Crystal, Space group, Functional, Remark, Result
amorphous Ti57La31Al12 oxide, -, r2SCAN+rVV10, a learned potential made the glass, density 4.75 g cm⁻³
MgSiTeO6, P42nm, r2SCAN meta-GGA, -, density 5.27 g cm⁻³; formation energy with respect to competing phases 92 meV per atom; E_coh 4.95 eV per atom
Zn2InGaO5, "P63/mmc, hexagonal", r2SCAN meta-GGA, -, density 6.22 g cm⁻³; formation energy with respect to competing phases 16 meV per atom; E_coh 4.31 eV per atom
YMoAlC, Pnma, r2SCAN meta-GGA, -, density 5.75 g cm⁻³; formation energy with respect to competing phases 14 meV per atom; E_coh 5.70 eV per atom; density of states at the Fermi level 0.42 per eV per atom
Ta3C2S2, "R-3m, rhombohedral", vdW-DF3-opt2, -, density 10.54 g cm⁻³; density of states at the Fermi level 0.48 per eV per atom
Ti3O4, "Pmmm, orthorhombic", r2SCAN+U, -, density 4.57 g cm⁻³; formation energy with respect to competing phases 71 meV per atom
amorphous Hf0.59Al0.41O1.795, -, r2SCAN+rVV10, a learned potential made the glass, density 7.548 g cm⁻³; Young's modulus of elasticity 152.916 GPa; cation coordination number (mean) 5.804; avg. bond length 2.014 Å; formation energy relative to the pure elements -3.530 eV per atom
Ca3O2, "P4/nmm, tetragonal", r2SCAN meta-GGA, -, density 2.55 g cm⁻³; formation energy with respect to competing phases 37 meV per atom; E_coh 4.92 eV per atom; density of states at the Fermi level 0.20 per eV per atom
Y5Ag2Bi, "I4/mcm, tetragonal", r2SCAN meta-GGA, -, density 6.57 g cm⁻³; formation energy with respect to competing phases 10 meV per atom; E_coh 4.02 eV per atom; density of states at the Fermi level 0.90 per eV per atom
Ti2FeZn2, "I4/mmm, tetragonal", r2SCAN meta-GGA, -, density 6.46 g cm⁻³; formation energy with respect to competing phases 95 meV per atom; E_coh 3.57 eV per atom; density of states at the Fermi level 0.57 per eV per atom
Ca3GeN, "Pm-3m, cubic", r2SCAN meta-GGA, -, density 3.12 g cm⁻³
Rh2VTe6, C2/m, r2SCAN+rVV10, -, density 7.33 g cm⁻³
K2Ba3Nb2Re2O13, "C2/m, monoclinic", r2SCAN meta-GGA, -, density 6.08 g cm⁻³; formation energy with respect to competing phases 127 meV per atom; E_coh 5.82 eV per atom
amorphous Si0.68Zn0.15Al0.12La0.05O1.765, -, r2SCAN+rVV10, a learned potential made the glass, density 2.856 g cm⁻³; Young's modulus of elasticity 66.626 GPa; cation coordination number (mean) 4.098; avg. bond length 1.757 Å; formation energy relative to the pure elements -2.877 eV per atom
amorphous Al53Zr47 oxide, -, r2SCAN+rVV10, a learned potential made the glass, density 4.56 g cm⁻³
Zr3Co3GaSi2, "Pnma, orthorhombic", r2SCAN meta-GGA, -, density 7.00 g cm⁻³; formation energy with respect to competing phases 0 meV per atom; E_coh 5.54 eV per atom; density of states at the Fermi level 0.35 per eV per atom